Calculated properties

Task: estimate the DFT-r2SCAN result for BC2Hg2 (I4/mmm, No. 139).
Answer: unit cell volume 140.8 Å³, number of atoms in the cell 10 and volume per atom 14.08 Å³